DFT results

Compound & Space group & Functional & Unit cell volume [Å³] & Number of atoms in the cell \\
\hline
CaRuCuSi2 & #119 & r2SCAN+SOC & 163.2 & 10 \\